Q: What does BEEF-vdW give for a two-dimensional crystal of In$_3$Ga$_3$SSe$_5$?
A: The E$_{vac}$ − E$_{VBM}$ is 6.1 eV.

Q: What does DFT-HSE06 give for the (001) surface of Sc4SeS5 [C2/m] (ending in half a plane of S over S and Sc, from the bulk band edges)?
A: The E$_{vac}$ − E$_{VBM}$ is 6.9 eV.